Q: What does r²SCAN+rVV10 give for the cesium strontium protactinium sulfide Cs3Sr2PaS6 (C2/m)?
A: The E above hull is 0.0 meV per atom, the crystal binding energy relative to isolated atoms is 4.64 eV atom⁻¹, the crystallographic density D_x is 4.39 g cm⁻³ and the energy of formation including the spin-orbit interaction is -2.019 eV atom⁻¹.

Q: What does r²SCAN+U and HSE06 give for the magnesium niobium vanadium oxide Mg2NbVO6 (R3)?
A: The elastic stiffness constant C15 is 6.3 GPa.

Q: What does r2SCAN give for the Co-Zn compound Co2Zn (I4/mmm)?
A: The hyperbolic bandwidth is 0.00 eV and the ⟨ε_2^inter⟩ (800–2500 nm) is 18.

Task: estimate the PBEsol result for Li2SiF6 (P-31m).
Answer: Voigt–Reuss–Hill shear modulus 42.46 GPa, E_VRH 104.7 GPa, c11 115.2 GPa, c12 32.68 GPa and c13 34.18 GPa

Task: estimate the r2SCAN result for WAl (Fd-3m).
Answer: unit-cell edge length a 6.222 Å, crystallographic density D_x 11.63 g cm⁻³, mean nearest-neighbor separation 2.694 Å and shortest interatomic distance 2.694 Å

Task: estimate the r2SCAN result for the La-Y-Ag compound La2YAg6 (P6/mmm).
Answer: D(E_F) 0.76 per eV per atom

Q: What does r²SCAN+rVV10 give for C12H15ClN2OS (P-1)?
A: The electron density-of-states effective mass is 11 mₑ, the effective density of states for electrons at T = 300 K is 9.5e+20 cm⁻³, the energy difference between the first and second conduction bands is 0.00 eV, the m_h is 24 mₑ, the density-of-states mass m_d* for holes is 15 mₑ and the effective density of states at the valence band edge at 300 K is 1.4e+21 cm⁻³.

Q: What does PBEsol give for the (11-20) surface of CaAlSiH (P3m1) (8.2 Å film)?
A: The surface ionization energy is 4.2 eV.

Task: estimate the r²SCAN + SOC result for positive charge carriers (holes) in NaCl-type SrTe.
Answer: (S²σ/τ)_max at T = 300 K 5.4 ×10¹⁰ W/(m K² s), (S²σ/τ)_max at T = 600 K 15 ×10¹⁰ W/(m K² s) and (S²σ/τ)_max at T = 900 K 26 ×10¹⁰ W/(m K² s)

Task: estimate the r2SCAN result for the zirconium titanium gallium carbide Zr4Ti2Ga3C3 (C2/c).
Answer: plasma frequency 3.57 eV, r.m.s. Fermi speed 4.27 ×10⁵ m/s, λ × ρ_0 17.9 ×10⁻¹⁶ Ω m², smallest intraband plasma frequency 1.77 eV, plasma frequency along the direction where it is highest 4.20 eV and ρλ product along the best axis 13.3 ×10⁻¹⁶ Ω m²

Q: What does PBEsol give for BiCd2Cs2P (P4mm)?
A: The frequency of the lowest Γ-point optical mode (negative values denote imaginary frequencies) is 37.37 cm-1.

Q: What does r2SCAN give for the Y-Ni-Zn compound Y4Ni2Zn5 (P2/m)?
A: The heat of formation is -0.3 eV atom⁻¹.

Q: What does r²SCAN+rVV10 give for a (012)-oriented AlCuSeTe surface (I212121)?
A: The γ_surf is 0.6 J/m².

Task: estimate the r²SCAN+rVV10 result for C12H18BaN8O10 (C2).
Answer: E(VB) − E(VB−1) 0.00 eV

Task: estimate the r²SCAN with HSE06 band edges result for V vacancy in Ba2VN3 (Cmce) (remark: further charges may be stable).
Answer: trap level E_t − E_v (3+/+) 0.62 eV and trap depth E_c − E_t (3+/+) 1.78 eV

Q: What does r²SCAN + SOC give for electrons as charge carriers in γ-H3NiZr (remark: The undoped crystal's own electrons and holes change the coefficient by 10 μV/K or more up to 10²¹ per cm³ at 300 K, up to 10²¹ at 600 K and up to 10²¹ at 900 K, and the second set's often at heavier doping and lower temperature too. Those values, of which some even have their sign reversed, hang on the overlap, and on giving electrons and holes the same relaxation time. r2SCAN can close a real gap)?
A: The S at carrier concentration 1e+18 cm⁻³ and T = 600 K is 2 μV K⁻¹, the S at carrier concentration 1e+19 cm⁻³ and T = 600 K is 2 μV K⁻¹, the S at carrier concentration 1e+20 cm⁻³ and T = 600 K is 2 μV K⁻¹ and the S at carrier concentration 1e+21 cm⁻³ and T = 600 K is 2 μV K⁻¹.